Simulation summary

We ran r2SCAN on Ba5Fe2Cr3O14 (space group Cm) (remark: another spin order may be lower) and found that its net magnetic moment is 6.0 μB/formula unit.

We ran PBEsol+SOC on MnIn (space group Pm-3m, cubic) (remark: not the ground state) and found that its net magnetic moment is 0.00 μB/formula unit.

When Mn2S3 (space group R-3c) is calculated with v2-sregTM, the net magnetic moment is 0.00 μB/formula unit.

We ran r2SCAN on Na(NH3)NH2 (space group Cc) and found that its net magnetic moment is 0.00 μB/formula unit.

When TaReB3 (space group Cmcm, orthorhombic) is calculated with PBE, the net magnetic moment is 0.00 μB/formula unit.

When Mn2CoNiGe2 (space group P-6m2) is calculated with PBE (remark: other calculations of this phase find no net moment), the net magnetic moment is 5.75 μB/formula unit.

We ran r²SCAN+U on NiMnF6 (space group R-3, rhombohedral) and found that its net magnetic moment is 5.00 μB/formula unit.

We ran HSE06 on Ga7AlSb8 (space group F-43m) and found that its net magnetic moment is 0.00 μB/formula unit.

When Fe2MnPt (space group P-6m2, hexagonal) is calculated with optB88-vdW (remark: another spin order may be lower), the net magnetic moment is 9.05 μB/formula unit.

When Y3Rh2IrSn3 (space group P-62m, hexagonal) is calculated with r2SCAN, the net magnetic moment is 0.00 μB/formula unit.

We ran PBE on BaCaCdSb2 (space group Cmc21) and found that its net magnetic moment is 0.00 μB/formula unit.

When B2 PuS is calculated with r2SCAN (remark: another spin order may be lower), the net magnetic moment is 5.99 μB/formula unit.

When TaNbSe (space group P4/nmm, tetragonal) is calculated with vdW-DF-cx, the net magnetic moment is 0.00 μB/formula unit.

When CsUTiTe5 (space group Pmma, orthorhombic) is calculated with r2SCAN (remark: other calculations of this phase find no net moment), the net magnetic moment is 2.18 μB/formula unit.

When ScHf2IrGeSi (space group Cmcm) is calculated with r2SCAN, the net magnetic moment is 0.00 μB/formula unit.

When CrCo2Al (space group Fm-3m, cubic) is calculated with LDA, the net magnetic moment is 3.00 μB/formula unit.

We ran r2SCAN on spinel MnCr2S4 (space group Fd-3m) and found that its net magnetic moment is 6.00 μB/formula unit.

We ran r2SCAN on Ta4ZnB (space group P4/nbm, tetragonal) and found that its net magnetic moment is 0.00 μB/formula unit.

When Fe3N2 (space group Pnma, orthorhombic) is calculated with r2SCAN (remark: the magnetic order is undecided), the net magnetic moment is 8.36 μB/formula unit.

We ran r²SCAN+U on La2O2(N2)(NO3)2 (space group C2/m) and found that its net magnetic moment is 0.00 μB/formula unit.

When NaNi2O4 (space group P2/m, monoclinic) is calculated with r²SCAN+U (remark: the magnetic order is undecided), the net magnetic moment is 1.00 μB/formula unit.

When MnAs (space group F-43m, cubic) is calculated with optB88-vdW, the net magnetic moment is 3.47 μB/formula unit.

When PtTh2OCl (space group P-3m1, trigonal) is calculated with r²SCAN+rVV10, the net magnetic moment is 0.6 μB/formula unit.

We ran r²SCAN+rVV10 on KVCl6 (space group I-4, tetragonal) and found that its net magnetic moment is 0.00 μB/formula unit.